Calculated properties

We ran PET-OMAD-S (machine-learned potential) on LaTiSi₃ (P6₃/mmc, No. 194) and found that its softest optical mode frequency at q = 0 (negative if unstable) is 83.38 cm-1.

We ran r²SCAN on BaCaSbF (P4/nmm, No. 129) and found that its softest optical mode frequency at q = 0 (negative if unstable) is 43.81 cm-1.

We ran r²SCAN on Na₂CaCl₄ (C2/m, No. 12) and found that its softest optical mode frequency at q = 0 (negative if unstable) is 60.15 cm-1, its ε∞ (isotropic average) is 2.460 and its orientationally averaged refractive index in the long-wavelength limit is 1.569.

We ran PBEsol on SnNb₂O₆ (C2/c, No. 15) (uniaxial [100] strain of -3.6%, laterally clamped) and found that its softest optical mode frequency at q = 0 (negative if unstable) is 70.56 cm-1, its ε∞ (isotropic average) is 7.178 and its orientationally averaged refractive index in the long-wavelength limit is 2.679.

When NiHf (P2₁/m, No. 11) is calculated with vdW-DF-cx, the softest optical mode frequency at q = 0 (negative if unstable) is 93.49 cm-1.

When Sc2ZrN2 (Immm) is calculated with PET-OMat-S (machine-learned potential), the softest optical mode frequency at q = 0 (negative if unstable) is 189.3 cm-1.

We ran PBEsol on B₆As₅Sb (Pm, No. 6) and found that its softest optical mode frequency at q = 0 (negative if unstable) is 103.1 cm-1.

We ran r2SCAN+D3(BJ) on Ca₂SrTi₂O₇ (I4/mmm, No. 139) (at the lattice parameters of Ca₂SrHf₂O₇) and found that its softest optical mode frequency at q = 0 (negative if unstable) is -231.8 cm-1, its ε∞ (isotropic average) is 4.932, its orientationally averaged refractive index in the long-wavelength limit is 2.221 and its ne − no is -0.018.

We ran PBEsol on Ge5Si (I-4m2) and found that its softest optical mode frequency at q = 0 (negative if unstable) is 72.25 cm-1, its direction-averaged lattice contribution to the thermal conductivity at 300 K is 37.36 W/(m·K), its κL perpendicular to c at 300 K is 40.44 W/(m·K) and its isotopically pure lattice thermal conductivity κ_pure at 300 K, averaged over x, y and z is 41.55 W/(m·K).

When HfSn₂S₃Se₃ (P3m1, No. 156) is calculated with r2SCAN+D3(BJ), the softest optical mode frequency at q = 0 (negative if unstable) is 19.12 cm-1.

When Y6AlSn (P4/mmm) is calculated with PBEsol, the softest optical mode frequency at q = 0 (negative if unstable) is 66.09 cm-1, the phonon-limited basal-plane resistivity at 300 K is 60.41 μΩ·cm, the ρph(300 K) along c is 60.15 μΩ·cm, the λe-ph is 0.693 and the electronic mean free path ℓ at 300 K is 2.587 nm.

When KYFeCl6 (P312) is calculated with PET-OMat-S (machine-learned potential), the softest optical mode frequency at q = 0 (negative if unstable) is 54.50 cm-1.

We ran r²SCAN on In2CuGa3O6 (C2/m) (-1.5% biaxial strain in the (001) plane) and found that its softest optical mode frequency at q = 0 (negative if unstable) is 49.56 cm-1.

When CO₂ (P4₂/mnm, No. 136) (at 6 GPa) is calculated with PET-MAD-S 1.6+D3(BJ) (machine-learned potential), the softest optical mode frequency at q = 0 (negative if unstable) is 157.6 cm-1.

When Ca₂PdAgP₂ (P-6m2, No. 187) is calculated with MACE-MPA-0 (machine-learned potential), the softest optical mode frequency at q = 0 (negative if unstable) is 52.92 cm-1.

When CdZn₄Se₂Te₃ (R3m, No. 160) is calculated with PBEsol, the softest optical mode frequency at q = 0 (negative if unstable) is 26.92 cm-1.

When Cu₂CdSnSe₃Te (Cm, No. 8) ((010)-plane biaxial strain: -1%) is calculated with PBEsol, the softest optical mode frequency at q = 0 (negative if unstable) is 42.23 cm-1.

We ran PBEsol on SrPdO₃ (C2/m, No. 12) and found that its softest optical mode frequency at q = 0 (negative if unstable) is 70.02 cm-1, its ε∞ (isotropic average) is 5.906 and its orientationally averaged refractive index in the long-wavelength limit is 2.430.

When LuBrI₂ (P2₁/m, No. 11) ((010)-plane biaxial strain: +1.5%) is calculated with HSE06+D3(BJ), the softest optical mode frequency at q = 0 (negative if unstable) is 35.06 cm-1.

We ran PBEsol on TlHBr (Immm, No. 71) (remark: doubtful) and found that its softest optical mode frequency at q = 0 (negative if unstable) is -166.5 cm-1.

When TiRh₂Al₃ (P4/mmm, No. 123) ((001)-plane biaxial strain: +1.5%) is calculated with PET-OMat-S (machine-learned potential), the softest optical mode frequency at q = 0 (negative if unstable) is 104.8 cm-1.

We ran PET-OMat-S (machine-learned potential) on Ga2AlBAs4 (P3m1) and found that its softest optical mode frequency at q = 0 (negative if unstable) is 50.02 cm-1.

When Pb2Zn2STe3 (Pm) is calculated with r²SCAN, the softest optical mode frequency at q = 0 (negative if unstable) is 32.28 cm-1.

We ran HSE06 on YNi₂In (R-3m, No. 166) and found that its softest optical mode frequency at q = 0 (negative if unstable) is 102.0 cm-1.